{"compound": "KSr3Nb4O12", "space_group": "Im-3m", "method": "r2SCAN, from the Fermi surface", "mean plasma frequency [eV]": 4.31}
{"compound": "W5Ge3", "space_group": "I4/mcm", "method": "r2SCAN, from the Fermi surface", "mean plasma frequency [eV]": 3.53}
{"compound": "hexagonal Co2Ge", "space_group": "P63/mmc", "method": "r2SCAN, from the Fermi surface", "mean plasma frequency [eV]": 2.68}
{"compound": "TiTaC2", "space_group": "I41/amd", "method": "r2SCAN, from the Fermi surface", "mean plasma frequency [eV]": 6.00}
{"compound": "MgAuZn", "space_group": "Pnma", "method": "r2SCAN, from the Fermi surface", "mean plasma frequency [eV]": 7.06}
{"compound": "MoZn3", "space_group": "Pm-3m", "method": "r2SCAN, from the Fermi surface", "mean plasma frequency [eV]": 4.01}
{"compound": "Pd2InSe3", "space_group": "P-3m1", "method": "r2SCAN, from the Fermi surface", "mean plasma frequency [eV]": 3.02}
{"compound": "GeTe3", "space_group": "P4/mmm", "method": "r2SCAN+rVV10, from the Fermi surface", "mean plasma frequency [eV]": 8.02}